First-principles data

formula	symmetry	method	small-sphere absorption in water over the 400–700 nm range [μm²/μm³]	small-sphere absorption in water over the 700–1350 nm range [μm²/μm³]
orthorhombic Sr2AgHg	Amm2, #38	r2SCAN	43	5.5
orthorhombic YNi2Al	Pmmn, #59	r2SCAN	22	5.0
La2Ga3	Cmce	r2SCAN	14	4.5
orthorhombic TaPd2	Immm, #71	r2SCAN	11	5.4
TiWSi	Pnma	r2SCAN	12	4.8
tetragonal Mg2IrPd	P4/mmm, #123	r2SCAN	21	5.6
La5YN5	C2/m	r2SCAN	12	21
orthorhombic Cu2PdSe4	Imma, #74	r2SCAN	27	6.1
D022 NbPd3	-	r2SCAN	6.0	2.9
orthorhombic NbAuGaAl	Pmmm, #47	r2SCAN	12	7.1
Sr5InAl8	R-3m	r2SCAN	15	5.6
monoclinic CoNi	C2/m, #12	r2SCAN	12	3.6
tetragonal Sc3ZrCo4	P4/mmm, #123	r2SCAN	10	6.8
TiTaNbPd	F-43m	r2SCAN	9.6	2.7
monoclinic Ca3Rh2Ge4	C2/m, #12	r2SCAN	18	6.7
tetragonal LaYB12	P4/mmm, #123	r2SCAN	9.9	27
monoclinic Ag8InGa2	C2/m, #12	r2SCAN	17	2.3
tetragonal BaMg6Ga2	P4/mmm, #123	r2SCAN	13	3.7
hexagonal ZnSn	P6_3/mmc, #194	r2SCAN	7.9	1.2
hexagonal Y3NiRh2In3	P-62m, #189	r2SCAN	17	6.1
tetragonal Zr3S	I-4, #82	r2SCAN	13	4.2
rhombohedral Mg2Au4AlSn	R-3m, #166	r2SCAN	9.4	2.2
cubic HfNi4Cu	F-43m, #216	r2SCAN	17	3.5
orthorhombic Yb2CdSb2	Cmc2_1, #36	r2SCAN+rVV10	6.3	4.8